First-principles data

| compound | functional | average net Bader charge per K atom [e] | average net Bader charge per Bi atom [e] | average net Bader charge per P atom [e] | average net Bader charge per Se atom [e] |
|---|---|---|---|---|---|
| beta-KBiP2Se6 | r2SCAN+rVV10 | 0.82 | 1.22 | 0.41 | -0.48 |